Calculated properties

Within optB86b-vdW, rocksalt InP [No. 225] is found to have a density of states within about 0.2 eV of the Fermi energy of 0.557 states/eV per atom and a mean Fermi velocity ⟨v_F⟩ of 7.229 10⁵ m/s.
YNiB2 [No. 38] (at 6 gigapascals) was studied in r2SCAN+rVV10+SOC, where its density of states within about 0.2 eV of the Fermi energy equals 0.586 states/eV per atom and its mean Fermi velocity ⟨v_F⟩ equals 2.814 10⁵ m/s.
CoPtAs [No. 129] was studied in r2SCAN meta-GGA, where its density of states within about 0.2 eV of the Fermi energy equals 0.271 states/eV per atom.
Within HSE12s+SOC, Ba3LaC4 [I4/mmm] (remark: doubtful: a missing or small moment may come from starting with too little spin, or none) is found to have a density of states within about 0.2 eV of the Fermi energy of 0.696 states/eV per atom.
Pd2AgZn [Fm-3m] (at 16 GPa) was studied in DFT (PBEsol), where its density of states within about 0.2 eV of the Fermi energy equals 0.171 states/eV per atom and its mean Fermi velocity ⟨v_F⟩ equals 10.24 10⁵ m/s.
Ga4AlAsBi4 [No. 160] (in the unit cell of Ga4AlAsSb4) was studied in rev-vdW-DF2, where its density of states within about 0.2 eV of the Fermi energy equals 0.074 states/eV per atom.
Al3N2Sb [No. 156] (in the unit cell of Al3N2As) was studied in TPSS, where its density of states within about 0.2 eV of the Fermi energy equals 0.413 states/eV per atom.
Within r2SCAN meta-GGA, a sheet of GeInGaTe4 (on the lattice of GeBiGaTe4) is found to have a density of states within about 0.2 eV of the Fermi energy of 0.268 states/eV per atom.
Within r2SCAN+rVV10, Mn2FeSi [No. 216] (in the unit cell of Mn2FeGe) is found to have a density of states within about 0.2 eV of the Fermi energy of 0.546 states/eV per atom, a mean Fermi velocity ⟨v_F⟩ of 3.588 10⁵ m/s, an electron spin polarization in an energy window around E_F of 15.92 % and a largest local spin magnetic moment μ_spin of 3.385 μ_B.
Ba3CoC4 [No. 12] was studied in HSE06 hybrid DFT, where its density of states within about 0.2 eV of the Fermi energy equals 0.270 states/eV per atom.
TiCoCu4 [No. 216] (in the unit cell of ZrCoCu4) was studied in DFT (PBEsol) (remark: doubtful), where its density of states within about 0.2 eV of the Fermi energy equals 0.983 states/eV per atom, its electron spin polarization in an energy window around E_F equals -30.74 % and its largest local spin magnetic moment μ_spin equals 1.175 μ_B.
VTe2 [No. 186] was studied in r2SCAN+D3(BJ), where its density of states within about 0.2 eV of the Fermi energy equals 0.672 states/eV per atom, its electron spin polarization in an energy window around E_F equals 74.75 % and its largest local spin magnetic moment μ_spin equals 1.646 μ_B.
NiSn4 [I4/mmm] (-2.4% biaxial strain in the (001) plane) was studied in DFT (PBEsol), where its density of states within about 0.2 eV of the Fermi energy equals 0.441 states/eV per atom and its mean in-plane stress σ_∥ (positive = tensile) equals -4.529 GPa.
HgSbP [No. 8] (uniaxially strained by +1.6% along [010]) was studied in r2SCAN+D3(BJ), where its density of states within about 0.2 eV of the Fermi energy equals 0.108 states/eV per atom, its total energy per atom referenced to zero strain equals 1.188 meV per atom and its uniaxial stress (tension positive) equals 0.761 GPa.
BaSrPtSi [R3m] was studied in r2SCAN+SOC, where its density of states within about 0.2 eV of the Fermi energy equals 0.793 states/eV per atom and its mean Fermi velocity ⟨v_F⟩ equals 2.857 10⁵ m/s.
ordered CdS0.75Se0.25 [No. 139] was studied in DFT (PBEsol), where its density of states within about 0.2 eV of the Fermi energy equals 0.166 states/eV per atom.